Simulation summary

HoPtSb (space group #216)
functional: r2SCAN
ionisation energy of a hydrogen-like donor: 1.7 meV
effective donor Bohr radius a_D: 221.0 angstrom
static dielectric constant for point-charge screening: 19.6